Calculated properties

- CaCdBi (I4/mmm): r2SCAN meta-GGA volume 28.4 Å³ per atom
- orthorhombic Al$_{3}$O$_{7}$SrY (Cmm2, No. 35): r2SCAN meta-GGA (remark: has imaginary modes) most imaginary phonon frequency -35 cm-1, highest phonon frequency 976 cm-1, highest longitudinal phonon frequency at gamma 976 cm-1
- rhombohedral Al$_{6}$Ga$_{12}$Pd (R$\bar{3}$, No. 148): r2SCAN meta-GGA width of hyperbolic range 0.00 eV, mean interband ε2 from 800 to 2500 nm 100
- Ca4Cu3Al (Pmm2): r2SCAN meta-GGA interband ε2 (3 eV) 4.1, interband ε2 (5 eV) 3.0
- Ba2CrUS6 (C2/m): r2SCAN meta-GGA net magnetic moment 0.00 μB per atom
- orthorhombic CoPt$_{6}$Rh$_{2}$ (Fmmm, No. 69): r2SCAN meta-GGA sizes of spin moments (with spin-orbit coupling, Co) 2.32 μB, sizes of spin moments (with spin-orbit coupling, Rh) 0.76 μB, sizes of spin moments (with spin-orbit coupling, Pt) 0.24 μB, net spin moment (with spin-orbit coupling) 5.06 μB per formula unit
- orthorhombic CO$_{3}$Zn (Pnma, No. 62): r2SCAN meta-GGA rms displacement at 298 K (O, a) 0.101 Å, rms displacement at 298 K (O, b) 0.086 Å, rms displacement at 298 K (O, c) 0.090 Å
- orthorhombic HgPrRbTe$_{3}$ (Cmcm, No. 63): r2SCAN+rVV10 mean electron effective mass 0.27 electron masses
- tetragonal GaIn$_{5}$S$_{8}$ (I$\bar{4}$, No. 82), under 8 GPa: DFT (PBEsol) density of states within about 0.4 eV of the Fermi level 0.229 states/eV per atom
- trigonal LaO$_{6}$RhTe (P$\bar{3}$1c, No. 163): r2SCAN meta-GGA energy above hull 0.0 meV/atom, cohesive energy 5.10 eV/atom, density 6.26 g/cm³, formation energy with spin-orbit coupling -1.906 eV/atom
- ilmenite-type O$_{3}$SnZn (R$\bar{3}$, No. 148), Ti on the Sn site (TiSn), substitution level 1/8: DFT-LDA (remark: doubtful: it includes the strain energy of another functional's geometry) substitution energy -4.59 eV
- tetragonal La$_{2}$O$_{2}$Te (I4/mmm, No. 139), valence-band holes: HSE06 with spin–orbit coupling highest power factor over relaxation time (300 K) 36 ×10¹⁰ W/(m K² s), highest power factor over relaxation time (600 K) 80 ×10¹⁰ W/(m K² s), highest power factor over relaxation time (900 K) 110 ×10¹⁰ W/(m K² s)